{"formula": "matlockite-type terbium oxychloride", "xc": "r2SCAN", "unit cell volume [Å³]": 101.9, "number of atoms in the cell": 6}